DFT results

According to r2SCAN+rVV10 shifted to the HSE06 gap, Bi₂I₂SSe (space group No. 6) has a calculated offset of the absorption onset above the band gap of 0.38 eV, a direct absorption onset at α = 10 μm⁻¹ of 2.79 eV, a direct absorption coefficient at 589 nm of 0.00 per μm and a theoretical maximum power conversion efficiency of a 0.5 μm thick solar cell from direct absorption of 12.9 %.
At the r2SCAN shifted to the HSE06 gap level, BaN₆Ti₄ (space group No. 63) shows a calculated offset of the absorption onset above the band gap of 0.23 eV, a direct absorption onset at α = 10 μm⁻¹ of 1.58 eV, a direct absorption coefficient at 589 nm of 9.9 per μm and a theoretical maximum power conversion efficiency of a 0.5 μm thick solar cell from direct absorption of 25.4 %.
According to r2SCAN shifted to the HSE06 gap, C₂O₆Rb₂Rh (space group No. 12) has a calculated offset of the absorption onset above the band gap of 0.02 eV, a direct absorption onset at α = 10 μm⁻¹ of 2.95 eV, a direct absorption coefficient at 589 nm of 0.00 per μm and a theoretical maximum power conversion efficiency of a 0.5 μm thick solar cell from direct absorption of 6.0 %.
According to r2SCAN shifted to the HSE06 gap, S₂ScTl (space group No. 166) has a calculated offset of the absorption onset above the band gap of 1.81 eV, a direct absorption onset at α = 10 μm⁻¹ of 3.33 eV, a direct absorption coefficient at 589 nm of 0.00 per μm and a theoretical maximum power conversion efficiency of a 0.5 μm thick solar cell from direct absorption of 1.6 %.
At the r2SCAN shifted to the HSE06 gap level, Ba₃O₉Rh₂Ru (space group No. 160) shows a calculated offset of the absorption onset above the band gap of 0.11 eV, a direct absorption onset at α = 10 μm⁻¹ of 1.65 eV, a direct absorption coefficient at 589 nm of 17 per μm and a theoretical maximum power conversion efficiency of a 0.5 μm thick solar cell from direct absorption of 29.1 %.
According to r2SCAN shifted to the HSE06 gap, Li₃S₈Sc₃Ti (space group No. 166) has a calculated offset of the absorption onset above the band gap of 0.07 eV, a direct absorption onset at α = 10 μm⁻¹ of 2.61 eV, a direct absorption coefficient at 589 nm of 4.0 per μm and a theoretical maximum power conversion efficiency of a 0.5 μm thick solar cell from direct absorption of 23.3 %.
At the r2SCAN shifted to the HSE06 gap level, O₅PaTlV (space group No. 15) shows a calculated offset of the absorption onset above the band gap of 0.10 eV, a direct absorption onset at α = 10 μm⁻¹ of 2.44 eV, a direct absorption coefficient at 589 nm of 0.00 per μm and a theoretical maximum power conversion efficiency of a 0.5 μm thick solar cell from direct absorption of 15.2 %.
According to r2SCAN+U shifted to the HSE06 gap, Co₄O₈Te (space group No. 2) has a calculated offset of the absorption onset above the band gap of 0.16 eV, a direct absorption onset at α = 10 μm⁻¹ of 2.60 eV, a direct absorption coefficient at 589 nm of 0.00 per μm and a theoretical maximum power conversion efficiency of a 0.5 μm thick solar cell from direct absorption of 13.2 %.
According to r2SCAN+rVV10 shifted to the HSE06 gap, Na₂Se₄TbY (space group No. 10) (remark: 4f levels left out) has a calculated offset of the absorption onset above the band gap of 0.92 eV, a direct absorption onset at α = 10 μm⁻¹ of 3.63 eV, a direct absorption coefficient at 589 nm of 0.00 per μm and a theoretical maximum power conversion efficiency of a 0.5 μm thick solar cell from direct absorption of 0.9 %.
At the r2SCAN+rVV10 shifted to the HSE06 gap level, Cl₈HgLi₂Pu (space group No. 10) shows a calculated offset of the absorption onset above the band gap of 0.07 eV, a direct absorption onset at α = 10 μm⁻¹ of 3.58 eV, a direct absorption coefficient at 589 nm of 0.00 per μm and a theoretical maximum power conversion efficiency of a 0.5 μm thick solar cell from direct absorption of 13.7 %.
According to r2SCAN shifted to the HSE06 gap, CaSnSr (space group No. 11) has a calculated offset of the absorption onset above the band gap of 0.03 eV, a direct absorption onset at α = 10 μm⁻¹ of 1.49 eV, a direct absorption coefficient at 589 nm of 61 per μm and a theoretical maximum power conversion efficiency of a 0.5 μm thick solar cell from direct absorption of 22.5 %.
According to r2SCAN shifted to the HSE06 gap, Ag₄BaS₃ (space group No. 63) has a calculated offset of the absorption onset above the band gap of 0.05 eV, a direct absorption onset at α = 10 μm⁻¹ of 2.60 eV, a direct absorption coefficient at 589 nm of 6.1 per μm and a theoretical maximum power conversion efficiency of a 0.5 μm thick solar cell from direct absorption of 30.3 %.